Crystal & Space group & Case & Functional & Zero phonon line (electron capture at charge +2) [eV] & Relaxation energy (electron capture at charge +2) [eV] & Mean phonon energy (electron capture at charge +2) [meV] & Emission peak if radiative (electron capture at charge +2) [eV] \\
\hline
2H-SiC & P63mc & Si vacancy & r2SCAN with HSE06 band edges & 1.84 & 0.31 & 90 & 1.53 \\